Simulation summary

When a tantalum vacancy in M'-YTaO4 in P2/c, no. 13 (in the growth limit that most favours this defect) is calculated with r²SCAN with HSE06 band edges, the formation energy at the VBM for charge state -5 is 18.94 eV.
We ran r²SCAN+rVV10 with HSE06 band edges on magnesium substituting for aluminum in monoclinic GaAl2Sb3 in Cc, no. 9 (Wyckoff site 4a, (x, y, z) = (0.0, 0.42, 1.0), atomic chemical potentials minimizing the defect formation energy) and found that its formation energy at the VBM for charge state 0 is 0.94 eV and its formation energy at the VBM for charge state -1 is 0.97 eV.